First-principles data

We ran optB86b-vdW on BiLaOSe2 in P4/nmm and found that its unit-cell volume is 250.1 Å³ and its number of atoms in the cell is 10.